According to HSE06+D3, LiGe$_{3}$AsTe$_{5}$ in R3m, rhombohedral has a cell volume V (hexagonal axes, Z = 3) of 738.3 Å³.

At the MACE-MPA-0 (machine-learned potential) level, NiCo$_{2}$Zr$_{2}$ in Immm, orthorhombic shows a cell volume V of 152.8 Å³ and a number of formula units Z of 2.

According to DFT (PBEsol), HfSeN$_{2}$S in I$\bar{4}$m2, tetragonal (remark: doubtful) has a cell volume V (10 atoms) of 154.6 Å³.

At the r2SCAN+rVV10 level, Au$_{2}$SrBaSb$_{2}$ in P$\bar{6}$m2, hexagonal shows a cell volume V of 176.0 Å³ and a number of formula units Z of 1.

At the EAM (force field) level, Au$_{5}$CuNi$_{2}$ in P2/m, monoclinic shows a cell volume V (8 atoms) of 120.5 Å³ and a volume per atom of 15.06 Å³.

According to EAM (force field), WTa$_{10}$ in C2/m, monoclinic has a cell volume V of 391.0 Å³, a number of formula units Z of 2 and a volume per atom of 17.77 Å³.

At the MS1 level, YSc2S3 in P-3m1 shows a cell volume V of 114.2 Å³ and a number of atoms in the cell of 6.

At the SOGGA11 level, Pd$_{2}$Ti in I4/mmm, tetragonal shows a cell volume V (Z = 2) of 94.37 Å³ and a volume per atom of 15.73 Å³.

At the DFT (PBEsol) level, Mg$_{2}$SSe in P$\bar{4}$m2, tetragonal shows a cell volume V of 99.35 Å³ and a number of atoms in the cell of 4.

According to r2SCAN meta-GGA, NbRhIr4 in Cmmm has a cell volume V (12 atoms) of 175.0 Å³ and a volume per atom of 14.58 Å³.

At the DFT-LDA level, FeCoPt2B4 in Pm shows a cell volume V of 72.59 Å³ and a number of formula units Z of 1.

At the r2SCAN+rVV10 level, BiBa$_{6}$I$_{5}$ in C2/m, monoclinic shows a cell volume V of 1019 Å³ and a number of formula units Z of 2.